Calculated properties

| compound | symmetry | case | theory | result |
|---|---|---|---|---|
| monoclinic Cr5NiS8 | P2/m | - | r2SCAN | C_v(50 K) 42 J/(mol K); C_v(100 K) 151 J/(mol K); C_v(200 K) 272 J/(mol K); C_v(298 K) 309 J/(mol K); C_v(600 K) 339 J/(mol K); C_v(1000 K) 346 J/(mol K) |
| spinel manganese(II) chromite (MnCr2O4) | - | element: Cr | harmonic phonons (r²SCAN+U, with PBEsol+U's Born charges) | ratio of upper to lower edge of the lowest phonon band gap (r2SCAN+U, 1 if no gap) 1.02; E_ZPE (r²SCAN+U) 73.8 meV/atom; vibrational contribution to the entropy at T = 298 K from r2SCAN with a Hubbard U correction 107.1 J/(mol K); harmonic lattice specific heat at T = 298 K at the r²SCAN+U level 127.4 J/(mol K); average vibrational frequency of Cr atoms (r2SCAN+U) 325 1/cm; Cr mean force constant ⟨F⟩ from r2SCAN+U 377 N/m |